DFT results

Calculations on ThSi2-type BaGe₂ (I4₁/amd, no. 141) (compare: structure) with LDA against the same structure yield a LDA energy relative to the lower-energy structure reported for its trial of -6 meV/atom.

With LDA against the same structure, we obtain for YIr2Si2 (P4/nmm) (compare: structure) a LDA energy relative to the lower-energy structure reported for its trial of 27 meV/atom.